Simulation summary

- monoclinic Eu2 I5 K1 (P2₁/c, No. 14): r²SCAN+rVV10 C_V at 50 K 137.6 J/(mol K), C_V at 100 K 180.0 J/(mol K), C_V at 200 K 194.4 J/(mol K), C_V at 298 K 196.8 J/(mol K), C_V at 600 K 199.2 J/(mol K), C_V at 1000 K 199.2 J/(mol K)
- monoclinic Br7 Cr1 In4 (C2/m, No. 12): r²SCAN+U+rVV10 E_hull 49 meV per atom, electronic density of states at the Fermi level N(E_F) 0.26 per eV per atom, γ_bare 7.3 mJ/(mol K²), density ρ 4.94 g/cm^3
- WMo2 (Fmmm): r²SCAN wavenumber of the lowest-lying optical phonon at the Brillouin zone centre (negative if imaginary) 132.6 cm⁻¹, mean linear expansion coefficient α at 300 K 4.771 10⁻⁶/K, Grüneisen parameter at 300 K 1.662, C_P(T = 300 K) 71.40 J/(mol K), entropy at 298.15 K 89.01 J/(mol K)
- tetragonal Mo1 Pt2 W1 (I4/mmm, No. 139): PBEsol+DMFT electronic specific-heat coefficient γ 7.132 mJ/(mol K²)